| compound | space group | theory | remark | result |
|---|---|---|---|---|
| Au4Sn6Sr | I-42m, #121 | r²SCAN | - | electrons per atom (filled shells, Au 5d) 9.6; band centre from the Fermi level (filled shells, Au 5d) -5.06 eV; electrons per atom (filled shells, Sn 5s) 1.7; band centre from the Fermi level (filled shells, Sn 5s) -6.95 eV; electrons per atom (filled shells, Sn 5p) 2.7; band centre from the Fermi level (filled shells, Sn 5p) -3.02 eV |
| BaGaPt | P213, #198 | r²SCAN | - | elastic constant (C11) 72.1 GPa; elastic constant (C12) 51.0 GPa; elastic constant (C44) 13.7 GPa |
| Ag2CdSiSe4 | I-42m | r²SCAN | - | lowest optical phonon at the zone centre (negative if imaginary) 27.37 cm⁻¹ |
| vertical Ca(OH)2/GeS heterostructure of monolayers | - | r2SCAN+rVV10 with HSE06 band edges | this method failed a lab check: barrier for holes | hole barrier from the lower sheet into the upper 0.759 eV |